DFT results

trigonal V2O (space group P-3m1) | r²SCAN | unit cell volume (3 atoms): 31.17 Å³ | volume per atom: 10.39 Å³
triclinic In4B2As5P (space group P1) | GGA-PBEsol | unit cell volume (Z = 1): 264.1 Å³
rhombohedral SiSbSe3 (space group R-3) | r2SCAN+D3(BJ) | cell volume (hexagonal axes, Z = 6): 790.5 Å³
ZrAgZnIn (space group Cmm2) | r²SCAN | cell volume: 150.4 Å³ | number of atoms in the cell: 8 | volume per atom: 18.81 Å³
monoclinic GaAl2BN4 (space group Pm) | PET-OMAD-S (machine-learned potential) | unit cell volume (8 atoms): 75.86 Å³
trigonal Hg2ZnCd3SSe5 (space group P3m1) | revPBE+D3(BJ) | unit cell volume: 325.2 Å³ | number of formula units Z: 1
VFe3 (space group Fm-3m) | r²SCAN | cell volume V: 193.4 Å³ | number of formula units Z: 4
monoclinic CsReN2F2 (space group C2/c) | PET-MAD-S 1.6 (machine-learned potential) | cell volume V (24 atoms): 466.7 Å³
hexagonal LaPt4 (space group P6/mmm) | r²SCAN | cell volume (Z = 2): 188.1 Å³
orthorhombic Ta3Ge2Si4 (space group Fmm2) | GGA-PBEsol | unit cell volume: 538.0 Å³ | number of atoms in the cell: 36
monoclinic Ba2Mg2TeSe3 (space group Pm) | r²SCAN | unit cell volume: 234.0 Å³ | number of formula units Z: 1
orthorhombic C4H9NO3 (space group P212121) | r2SCAN+D4 | cell volume V: 522.0 Å³ | number of atoms in the cell: 68